Calculated properties

Compound & Symmetry & Method & Result \\
\hline
ordered HgS$_{0.25}$Se$_{0.25}$Te$_{0.5}$ & P$\bar{4}$2m & PBEsol+D3 & volume of the unit cell (8 atoms) 240.1 Å³; volume per atom 30.01 Å³ \\
MnFe$_{4}$Co$_{2}$Ni$_{3}$ & P4mm & PET-OMat-S (machine-learned potential) & cell volume V (Z = 1) 111.0 Å³; volume per atom 11.10 Å³ \\
Ca$_{2}$MgN$_{2}$ & C2/m & PBEsol & cell volume V (Z = 4) 339.4 Å³ \\
ordered Mg$_{0.5}$Hg$_{0.5}$S & R$\bar{3}$m & HSE06 & unit cell volume (hexagonal axes, 12 atoms) 292.3 Å³; volume per atom 24.36 Å³ \\